r2SCAN run on ZnTa3S6 (space group P6_322) finished: net magnetisation per formula unit = 0.00 Bohr magnetons
r2SCAN+SOC run on GdAl2Si2 (space group P-3m1) finished: magnetic moment = 7.14 μB per formula unit
r2SCAN run on K3La2O4 (space group P-3m1) finished: magnetic moment = 0.00 μB/formula unit
r2SCAN run on BaCuSbSe3 (space group Ama2) finished: total spin moment = 0.00 μB per formula unit
rev-vdW-DF2 run on HfSiTe4 (space group Cmc2_1) finished: total spin moment = 0.00 μB per formula unit
r2SCAN run on Li3IrPd2 (space group P-3m1) finished: magnetic moment per formula unit = 0.00 μB
r2SCAN run on CsOs2P2 (space group I4/mmm) finished: net moment = 0.00 μB/formula unit
r2SCAN run on Mg3Ni3VO8 (space group C2/m) (remark: another spin order may be lower) finished: total magnetic moment per formula unit = 7.01 μB
r2SCAN run on Y2MgHfS6 (space group P2_1/c) finished: magnetic moment per formula unit = 0.00 μB
PBE run on Dy3HgC (space group Pm-3m) (remark: 4f moments left out) finished: total spin moment = 0.64 μB/formula unit
HSE12 run on monoclinic wolframite-type copper tungstate (remark: not the ground state) finished: magnetic moment per formula unit = 1.00 μB
HISS run on Fe3Pt4In (space group Pmmm) (remark: another spin order may be lower) finished: total magnetic moment = 10.83 μB/formula unit
r2SCAN run on KI2 (space group Cmme) finished: total magnetic moment per formula unit = 0.00 μB
r2SCAN run on Hf2TiOs2Pd2 (space group I4/mmm) finished: total magnetic moment = 0.00 μB/formula unit
r2SCAN run on Ag4SiO4 (space group P42/n) finished: magnetic moment per formula unit = 0.00 μB
r2SCAN+rVV10 run on potassium tritelluride (K2Te3) (space group Cmc2_1) finished: total magnetic moment = 0.00 μB per formula unit
r2SCAN+rVV10 run on ZnGaSnSb3 (space group Cm) finished: total magnetization = 0.00 μB per formula unit
PBE run on CuGe2HfO5 (space group P3m1) finished: magnetic moment = 0.00 μB/formula unit
HSE06 run on VH4O2BrCl (space group Cm) (remark: not the ground state) finished: magnetic moment = 3.00 μB per formula unit
optB86b-vdW run on NaSbS2 (space group R-3m) finished: magnetic moment = 0.00 μB per formula unit
SCAN run on BaMoPO6 (space group P312) (remark: another spin order may be lower) finished: net magnetic moment = 1.00 μB per formula unit
r2SCAN run on Zr4MoZn3 (space group P4/mmm) finished: total spin moment per formula unit = 0.00 μB
HSE06 run on InGaSeS2 (space group Cmc2_1) finished: total spin moment = 0.00 μB per formula unit
PBE run on Ta4WNi2Os (space group Pmma) finished: total spin moment per formula unit = 0.00 μB